DFT results

With r2SCAN + spin-orbit coupling, we obtain for Sr$_{6}$Bi$_{2}$AsN (space group P2$_{1}$/c) a spin splitting of the valence band of 0.00 meV, an α (VB spin splitting) of 0.00 eV Å, an energy separation of the spin-split conduction bands of 0.00 meV and a coefficient α of the linear-in-k spin splitting in the conduction band of 0.00 eV Å. Calculations on Ra$_{2}$CdB$_{6}$O$_{12}$ (space group R-3) with r2SCAN + spin-orbit coupling yield a spin splitting of the valence band of 0.00 meV, an α (VB spin splitting) of 0.00 eV Å, an energy separation of the spin-split conduction bands of 0.00 meV and a coefficient α of the linear-in-k spin splitting in the conduction band of 0.00 eV Å. With r2SCAN + spin-orbit coupling, we obtain for silver tetrathiophosphate (Ag$_{3}$PS$_{4}$) (space group Pmn2$_{1}$) a spin splitting of the valence band of 1 meV, an α (VB spin splitting) of 0.08 eV Å and an energy separation of the spin-split conduction bands of 0.00 meV. Calculations on Y$_{3}$InS$_{6}$ (space group Pnnm) with r2SCAN + spin-orbit coupling yield a spin splitting of the valence band of 0.00 meV, an α (VB spin splitting) of 0.00 eV Å, an energy separation of the spin-split conduction bands of 0.00 meV and a coefficient α of the linear-in-k spin splitting in the conduction band of 0.00 eV Å. With r2SCAN + spin-orbit coupling, we obtain for Zn3TeO6 (space group C2/c) a spin splitting of the valence band of 0.00 meV, an α (VB spin splitting) of 0.00 eV Å, an energy separation of the spin-split conduction bands of 0.00 meV and a coefficient α of the linear-in-k spin splitting in the conduction band of 0.00 eV Å. With r2SCAN + spin-orbit coupling, we obtain for C14H12F2MgO6 (space group P21/c) a spin splitting of the valence band of 0.00 meV, an α (VB spin splitting) of 0.00 eV Å, an energy separation of the spin-split conduction bands of 0.00 meV and a coefficient α of the linear-in-k spin splitting in the conduction band of 0.00 eV Å. Calculations on Cs4B9S9 (space group P-1) with r2SCAN + spin-orbit coupling yield a spin splitting of the valence band of 0.00 meV, an α (VB spin splitting) of 0.00 eV Å, an energy separation of the spin-split conduction bands of 0.00 meV and a coefficient α of the linear-in-k spin splitting in the conduction band of 0.00 eV Å. Calculations on C18H22N2O4 (space group P-1) with r2SCAN + spin-orbit coupling yield a spin splitting of the valence band of 0.00 meV, an α (VB spin splitting) of 0.00 eV Å, an energy separation of the spin-split conduction bands of 0.00 meV and a coefficient α of the linear-in-k spin splitting in the conduction band of 0.00 eV Å. With r2SCAN + spin-orbit coupling, we obtain for Cs$_{2}$ZnP$_{2}$Se$_{6}$ (space group P-1) a spin splitting of the valence band of 0.00 meV, an α (VB spin splitting) of 0.00 eV Å, an energy separation of the spin-split conduction bands of 0.00 meV and a coefficient α of the linear-in-k spin splitting in the conduction band of 0.00 eV Å. Calculations on C$_{11}$H$_{11}$NO$_{3}$ (space group P-1) with r2SCAN + spin-orbit coupling yield a spin splitting of the valence band of 0.00 meV, an α (VB spin splitting) of 0.00 eV Å, an energy separation of the spin-split conduction bands of 0.00 meV and a coefficient α of the linear-in-k spin splitting in the conduction band of 0.00 eV Å. With r2SCAN + spin-orbit coupling, we obtain for TeSO$_{4}$ (space group Cc) a spin splitting of the valence band of 0.00 meV and an energy separation of the spin-split conduction bands of 130 meV. Calculations on SrZnPoO (space group P6$_{3}$mc) with r2SCAN + spin-orbit coupling yield a spin splitting of the valence band of 0.00 meV, an energy separation of the spin-split conduction bands of 34 meV and a coefficient α of the linear-in-k spin splitting in the conduction band of 1.3 eV Å. With r2SCAN + spin-orbit coupling, we obtain for LaTaPt$_{2}$Sn$_{2}$ (space group Pmn2$_{1}$) a spin splitting of the valence band of 130 meV, an energy separation of the spin-split conduction bands of 54 meV and a coefficient α of the linear-in-k spin splitting in the conduction band of 0.45 eV Å. Calculations on Th3As4 (space group I-43d) with r2SCAN + spin-orbit coupling yield a spin splitting of the valence band of 0.00 meV and an energy separation of the spin-split conduction bands of 4 meV. Calculations on LaP5O14 (space group P1) with r2SCAN + spin-orbit coupling yield a spin splitting of the valence band of 0.00 meV and an energy separation of the spin-split conduction bands of 6 meV. With r2SCAN + spin-orbit coupling, we obtain for Ca2AgO2(AsO4) (space group Cmc21) a spin splitting of the valence band of 0.00 meV and an energy separation of the spin-split conduction bands of 0.00 meV. With r2SCAN + spin-orbit coupling, we obtain for indium monoselenide (InSe) (space group I4/mcm) a spin splitting of the valence band of 0.00 meV, an α (VB spin splitting) of 0.00 eV Å, an energy separation of the spin-split conduction bands of 0.00 meV and a coefficient α of the linear-in-k spin splitting in the conduction band of 0.00 eV Å. With r2SCAN + spin-orbit coupling, we obtain for Cs$_{2}$SiIBr$_{5}$ (space group I4mm) a spin splitting of the valence band of 0.00 meV, an energy separation of the spin-split conduction bands of 0.00 meV and a coefficient α of the linear-in-k spin splitting in the conduction band of 0.08 eV Å. With r2SCAN + spin-orbit coupling, we obtain for Cs$_{3}$KSb$_{2}$O$_{5}$ (space group Cm) a spin splitting of the valence band of 0.00 meV and an energy separation of the spin-split conduction bands of 0.00 meV. With r2SCAN + spin-orbit coupling, we obtain for FrKBr$_{2}$ (space group R-3m) a spin splitting of the valence band of 0.00 meV, an α (VB spin splitting) of 0.00 eV Å, an energy separation of the spin-split conduction bands of 0.00 meV and a coefficient α of the linear-in-k spin splitting in the conduction band of 0.00 eV Å. With r2SCAN + spin-orbit coupling, we obtain for aluminium arsenate (AlAsO$_{4}$) (space group C222$_{1}$) a spin splitting of the valence band of 0.00 meV and an energy separation of the spin-split conduction bands of 0.00 meV. With r2SCAN + spin-orbit coupling, we obtain for SrHfO3 (space group P4/mbm) a spin splitting of the valence band of 0.00 meV, an α (VB spin splitting) of 0.00 eV Å, an energy separation of the spin-split conduction bands of 0.00 meV and a coefficient α of the linear-in-k spin splitting in the conduction band of 0.00 eV Å. Calculations on Ba$_{2}$BiCl (space group R-3m) with r2SCAN + spin-orbit coupling yield a spin splitting of the valence band of 0.00 meV, an α (VB spin splitting) of 0.00 eV Å, an energy separation of the spin-split conduction bands of 0.00 meV and a coefficient α of the linear-in-k spin splitting in the conduction band of 0.00 eV Å. Calculations on thallium(I) orthoborate (Tl$_{3}$BO$_{3}$) (space group P6$_{3}$/m) with r2SCAN + spin-orbit coupling yield a spin splitting of the valence band of 0.00 meV, an α (VB spin splitting) of 0.00 eV Å, an energy separation of the spin-split conduction bands of 0.00 meV and a coefficient α of the linear-in-k spin splitting in the conduction band of 0.00 eV Å.